Simulation summary

monoclinic Ba2BiSbO6, bismuth antisite on the barium site (BiBa) by r²SCAN with HSE06 band edges (remark: further charges may be stable) → ZPL energy for hole capture by the 0 charge state 2.04 eV, relaxation energy for hole capture in charge state 0 1.65 eV, average vibrational quantum for hole capture by a center of charge 0 26 meV, lower bound to the Huang-Rhys S factor for hole capture at a centre in charge state 0 62.3, crossing-point barrier for nonradiative multiphonon hole capture by the center in charge state 0 0.02 eV
ScMgHf (P4/nmm, #129) by DFT (r2SCAN) → spectral position of the reflectivity minimum 430 nm, R at the reflectance dip 46 %